DFT results

According to DFT-r2SCAN, tetragonal Mg₂SeS (P4̄m2, no. 115) has a mean Bader charge (Mg) of 1.66 e, a mean Bader charge (Se) of -1.65 e and a mean Bader charge (S) of -1.68 e. According to DFT-r2SCAN, monoclinic PtPdSi₂ (P2₁/m, no. 11) has an electrons per atom (filled shells, Pd 4d) of 9.2, a band centre from the Fermi level (filled shells, Pd 4d) of -4.67 eV, an electrons per atom (filled shells, Pt 5d) of 8.9, a band centre from the Fermi level (filled shells, Pt 5d) of -5.09 eV, an electrons per atom (filled shells, Si 3p) of 2.7 and a band centre from the Fermi level (filled shells, Si 3p) of -4.88 eV. At the r²SCAN+D4 level, rhombohedral Ir₂Ac₄I (R3̄m, no. 166) shows a barrier to sliding of 5.07 meV/Å² and a barrier to sliding, at the harder gap if there are two of 5.07 meV/Å². At the DFT-r2SCAN level, trigonal InSrLiF₆ (P312, no. 149) shows a field gradient Vzz (F) of 6.66 ×10²¹ V/m² and a field gradient's asymmetry (F) of 0.35.